We ran PET-OMat-S (machine-learned potential) on PtTiGeSi (space group P4mm) and found that its lowest optical phonon at the zone centre (negative if imaginary) is 111.1 cm⁻¹. We ran PET-OMat-S (machine-learned potential) on In2Al3P4Sb (space group R3m) (-1% (11-20) biaxial strain) and found that its volume is 24.4 Å³/atom. When the Sc_{Pt}^0 defect in BaSc2Pt2 (space group I4/mmm) (25 atoms/cell) is calculated with r2SCAN, the mean outward shift of the defect site's first shell of neighbours is 0.103 Å and the largest shift of a host atom is 0.291 Å. We ran WC on LaTiPt2Ge2 (space group P-3m1) (on the lattice of LaTiNi2Ge2) and found that its calculated band gap is 0.00 eV.